First-principles data

hexagonal CuH (copper hydride) in P6<sub>3</sub>mc, electrons as charge carriers
functional: r2SCAN + SOC
remark: The undoped crystal's own electrons and holes change the coefficient by 10 μV/K or more up to 10¹⁸ per cm³ at 600 K and up to 10¹⁹ at 900 K, and the second set's often at heavier doping and lower temperature too. Those values hang on the gap, and on giving electrons and holes the same relaxation time. r2SCAN usually makes a gap too narrow. HSE06 gives these bands a gap of 1.46 eV
thermopower at room temperature for a doping level of 1e+18 cm⁻³: -503 μV K⁻¹
thermopower at room temperature for a doping level of 1e+19 cm⁻³: -306 μV K⁻¹
thermopower at room temperature for a doping level of 1e+20 cm⁻³: -126 μV K⁻¹
thermopower at room temperature for a doping level of 1e+21 cm⁻³: -28 μV K⁻¹

BaAgSeF in P4/nmm, electrons
functional: HSE06 + SOC
thermopower at room temperature for a doping level of 1e+18 cm⁻³: -350 μV K⁻¹
thermopower at room temperature for a doping level of 1e+19 cm⁻³: -166 μV K⁻¹
thermopower at room temperature for a doping level of 1e+20 cm⁻³: -48 μV K⁻¹

SrBiS2F in P4/nmm, holes
functional: r2SCAN + SOC
remark: The undoped crystal's own electrons and holes change the coefficient by 10 μV/K or more up to 10¹⁸ per cm³ at 600 K and up to 10¹⁹ at 900 K, and the second set's often at heavier doping and lower temperature too. Those values, of which some even have their sign reversed, hang on the gap, and on giving electrons and holes the same relaxation time. r2SCAN usually makes a gap too narrow. HSE06 gives these bands a gap of 0.70 eV
thermopower at room temperature for a doping level of 1e+18 cm⁻³: 509 μV K⁻¹
thermopower at room temperature for a doping level of 1e+19 cm⁻³: 311 μV K⁻¹
thermopower at room temperature for a doping level of 1e+20 cm⁻³: 113 μV K⁻¹
thermopower at room temperature for a doping level of 1e+21 cm⁻³: 22 μV K⁻¹

GaAl7N8 in Cm, holes
functional: HSE06 + SOC
thermopower at room temperature for a doping level of 1e+18 cm⁻³: 543 μV K⁻¹
thermopower at room temperature for a doping level of 1e+19 cm⁻³: 347 μV K⁻¹
thermopower at room temperature for a doping level of 1e+20 cm⁻³: 164 μV K⁻¹
thermopower at room temperature for a doping level of 1e+21 cm⁻³: 73 μV K⁻¹

monoclinic NH<sub>4</sub>AsO<sub>2</sub> in P2<sub>1</sub>/c, electrons as charge carriers
functional: HSE06 + SOC
thermopower at room temperature for a doping level of 1e+18 cm⁻³: -624 μV K⁻¹
thermopower at room temperature for a doping level of 1e+19 cm⁻³: -426 μV K⁻¹
thermopower at room temperature for a doping level of 1e+20 cm⁻³: -234 μV K⁻¹
thermopower at room temperature for a doping level of 1e+21 cm⁻³: -82 μV K⁻¹

montroydite (HgO) in Pnma, electrons
functional: HSE06 + SOC
thermopower at room temperature for a doping level of 1e+18 cm⁻³: -577 μV K⁻¹
thermopower at room temperature for a doping level of 1e+19 cm⁻³: -379 μV K⁻¹
thermopower at room temperature for a doping level of 1e+20 cm⁻³: -182 μV K⁻¹
thermopower at room temperature for a doping level of 1e+21 cm⁻³: -34 μV K⁻¹

monoclinic AgAlP<sub>2</sub>S<sub>6</sub> in C2, p-type transport
functional: HSE06 + SOC
thermopower at room temperature for a doping level of 1e+18 cm⁻³: 518 μV K⁻¹
thermopower at room temperature for a doping level of 1e+19 cm⁻³: 324 μV K⁻¹
thermopower at room temperature for a doping level of 1e+20 cm⁻³: 169 μV K⁻¹
thermopower at room temperature for a doping level of 1e+21 cm⁻³: 84 μV K⁻¹

Bi2Si2O7 in C2/m, holes
functional: HSE06 + SOC
thermopower at room temperature for a doping level of 1e+18 cm⁻³: 559 μV K⁻¹
thermopower at room temperature for a doping level of 1e+19 cm⁻³: 362 μV K⁻¹
thermopower at room temperature for a doping level of 1e+20 cm⁻³: 176 μV K⁻¹
thermopower at room temperature for a doping level of 1e+21 cm⁻³: 47 μV K⁻¹